Calculated properties

| crystal | space group | case | method | remark | result |
|---|---|---|---|---|---|
| Cd4OS3 | Pmn2_1, no. 31 | F substituting for O | HSE06 hybrid DFT | - | (+/0) charge transition level above the VBM 1.75 eV; (+/0) charge transition level below the CBM 0.02 eV |
| CdCsH5Rb2 | I4/mcm, no. 140 | Cr substituting for Cd | r2SCAN with HSE06 band edges | - | (+/0) charge transition level above the VBM 0.47 eV; (+/0) charge transition level below the CBM 3.32 eV; (0/−) charge transition level above the VBM 2.49 eV; (0/−) charge transition level below the CBM 1.30 eV |
| O19Ta6Te2 | P6_3/m, no. 176 | vacancy on the Te sublattice | HSE06 hybrid DFT | - | (2+/0) charge transition level above the VBM 1.67 eV; (2+/0) charge transition level below the CBM 2.66 eV; (0/2−) charge transition level above the VBM 1.68 eV; (0/2−) charge transition level below the CBM 2.65 eV; (2−/4−) charge transition level above the VBM 2.17 eV; (2−/4−) charge transition level below the CBM 2.17 eV |
| orthorhombic O5TiY2 | - | Cl substituting for O, 4c position, (x, y, z) = (0.49, 0.25, 0.11) | HSE06 hybrid DFT | further charges may be stable | (+/0) charge transition level above the VBM 4.42 eV; (+/0) charge transition level below the CBM 0.77 eV |
| titanium orthosilicate | F-43m, no. 216 | Al substituting for Si | r2SCAN with HSE06 band edges | further charges may be stable | (0/−) charge transition level above the VBM 1.75 eV; (0/−) charge transition level below the CBM 4.10 eV |
| LaNbO4 | I41/a | Nb vacancy | r2SCAN with HSE06 band edges | - | (0/−) charge transition level above the VBM 2.48 eV; (0/−) charge transition level below the CBM 3.30 eV; (−/2−) charge transition level above the VBM 2.50 eV; (−/2−) charge transition level below the CBM 3.28 eV |
| HfSiO4 | I41/amd | interstitial H | DD-RSH-CAM | - | (+/−) charge transition level above the VBM 5.89 eV; (+/−) charge transition level below the CBM 3.03 eV |
| melt-quenched amorphous O66.67Sn33.33 | - | Mg interstitial, site average | r2SCAN meta-GGA | the same calculation in HSE06 failed its lab check; a learned potential made the glass; only 2 of 6 sites gave a value | (2+/+) charge transition level above the VBM 1.65 eV; (+/0) charge transition level above the VBM 1.53 eV |